Calculated properties

Task: estimate the PBEsol result for tetragonal Ca1 Pd2 Zn2 (I4/mmm).
Answer: minimum optical phonon frequency ω_min at the Γ point (imaginary modes negative) 74.87 cm⁻¹, ρph(300 K) in the ab plane 8.706 μΩ-cm, e-ph resistivity at 300 K (I ∥ c) 14.22 μΩ-cm, electron-phonon coupling parameter 0.254 and average distance an electron travels between collisions at 300 K 14.66 nm

Q: What does r²SCAN give for CaB6O10 (P21/c) (at 600 K)?
A: The median heat-carrier MFP is 2.8 nm, the thermal-conductivity-weighted median phonon group velocity is 2.3 km/s and the median heat-carrier lifetime is 1.7 ps.

Q: What does r²SCAN give for tetragonal Mg4 Rh5 Zr1 (P4/mmm)?
A: The spectral width of the hyperbolic regime is 0.00 eV and the mean imaginary dielectric constant ε₂ due to interband transitions at wavelengths of 800 to 2500 nm is 30.

Task: estimate the HSE06 result for AuInSe2 (C2).
Answer: calculated minimum vertical gap between the valence and conduction bands 2.43 eV, calculated band gap including spin-orbit coupling 2.17 eV and calculated SOC-corrected minimum direct gap 2.36 eV

Q: What does r²SCAN give for La2CuZn3 (Fmmm)?
A: The 5d-projected local density of states at the Fermi level per eV per lanthanum atom is 1.20, the 4f-projected local density of states at the Fermi level per eV per lanthanum atom is 0.14, the 3d-projected local density of states at the Fermi level per eV per copper atom is 0.078 and the 3d-projected local density of states at the Fermi level per eV per zinc atom is 0.010.

Q: What does PBEsol give for monoclinic La2 O7 Zr2 (C2/m)?
A: The calculated minimum vertical band gap is 4.208 eV.

Q: What does r²SCAN give for monoclinic As4 Pd4 Ti3 (Pm)?
A: The second-order elastic constant C46 is -0.2 GPa.

Q: What does r²SCAN give for KNaY2F8 (Pmmm)?
A: The mean Bader atomic volume of potassium is 16.7 Å3, the mean Bader atomic volume of sodium is 8.8 Å3, the mean Bader atomic volume of yttrium is 12.1 Å3 and the mean Bader atomic volume of fluorine is 14.8 Å3.